DFT results

orthorhombic MnNiZn (Imm2)
functional: DFT-r2SCAN
on-site magnetic moment m_Mn: 3.72 μB
on-site magnetic moment m_Ni: 0.63 μB
on-site magnetic moment m_Zn: -0.03 μB

triclinic KCuPu2Cl8 (P-1)
functional: r2SCAN+rVV10
on-site magnetic moment m_Pu: 4.75 μB